DFT-r2SCAN gives half-Heusler TaRuSb an elastic modulus c11 of 294 GPa, an elastic modulus c12 of 141 GPa and an elastic modulus c44 of 79.1 GPa.